Computed values

Crystal & Symmetry & System & Functional & Remark & Result & experiment \\
\hline
Pd3Cd2In2 & R-3m & - & r2SCAN & - & volume-normalized absorption cross section of a small nanosphere in water (400–700 nm) 31 μm²/μm³; volume-normalized absorption cross section of a small nanosphere in water (700–1350 nm) 2.3 μm²/μm³ & - \\
MgRh$_{2}$Ga$_{5}$ & Immm, #71 & - & r2SCAN & - & stiffness coefficient c$_{11}$ 77.3 GPa; stiffness coefficient c$_{12}$ 74.7 GPa; stiffness coefficient c$_{13}$ 87.4 GPa; stiffness coefficient c$_{22}$ 211 GPa; stiffness coefficient c$_{23}$ 94.2 GPa; stiffness coefficient c$_{33}$ 190 GPa & - \\
C$_{16}$H$_{13}$Br$_{2}$ClN$_{2}$O$_{3}$ & P2$_{1}$, #4 & - & r²SCAN+rVV10 & - & H–N nearest-neighbor distance 1.01 Å; C–H nearest-neighbor distance 1.08 Å; C–O nearest-neighbor distance 1.21 Å; C–N nearest-neighbor distance 1.33 Å; C–C nearest-neighbor distance 1.39 Å; C–Cl nearest-neighbor distance 1.73 Å & - \\
cadmium germanium phosphide chalcopyrite & - & - & r2SCAN & - & E$_{form}$ -0.17 eV/atom & formation enthalpy -0.252 eV/atom \\
BaGe4O9 & P321 & at 600 K & r2SCAN & - & median velocity of phonons carrying heat along the best-conducting direction 1.7 km s⁻¹; median relaxation time of heat-carrying phonons along the highest-κ direction 3.6 ps & - \\
Fe$_{6}$Ga & R$\bar{3}$m, #166 & - & r²SCAN + SOC & - & spin magnetisation 2.12 T & - \\
Bi$_{2}$MgO$_{5}$ & Pbca, #61 & Cl replacing O, Wyckoff position 8c at (0.19, 0.55, 0.48), chemical potentials set by the host's decomposition phases & r²SCAN with HSE06 band edges & - & midgap formation energy 1.67 eV & - \\
Cs$_{9}$GaO$_{4}$ & I4/mcm, #140 & - & r²SCAN+rVV10 & - & d ln μ/d ln V of the magnetic moment μ -0.17; bulk modulus 4.0 GPa & - \\
Sr$_{2}$CN$_{2}$F$_{2}$ & P$\bar{3}$m1, #164 & - & HISS & - & theoretical minimum direct band gap 5.585 eV; Hill-averaged shear modulus G$_{H}$ 20.98 GPa; VRH Young's modulus 57.04 GPa; elastic stiffness c11 101.0 GPa; elastic stiffness c12 42.16 GPa; elastic stiffness c13 49.89 GPa & - \\
TaRu$_{3}$Al$_{2}$(110) surface & P4/mmm, #123 & thickness t = 8.7 Å & LDA & doubtful & density of states N(E) averaged over approximately E$_{F}$ ± 0.2 eV 0.748 states/eV per atom & - \\
MgNiIr(001) surface & Imma, #74 & top layer Mg, then 2 Ir & r2SCAN & - & electron work function 4.03 eV & - \\
Mg2GaN & R-3m & - & LDA+SOC & - & density of states N(E) averaged over approximately E$_{F}$ ± 0.2 eV 0.267 states/eV per atom; Fermi-surface average of v$_{F}$ 5.858 10⁵ m/s & - \\